Simulation summary

At the r²SCAN level, BaZnBO₃F [P-6] shows a largest linear electro-optic coefficient of 1.97 pm/V, a maximum electro-optic figure of merit n³r of 10.0 pm/V and a maximum electro-optic figure of merit n³r/ε (ε along the field) of 1.13 pm/V.
At the r²SCAN level, RbCdCO₃F [P-6c2] shows a largest linear electro-optic coefficient of 2.49 pm/V, a maximum electro-optic figure of merit n³r of 11.0 pm/V and a maximum electro-optic figure of merit n³r/ε (ε along the field) of 1.60 pm/V.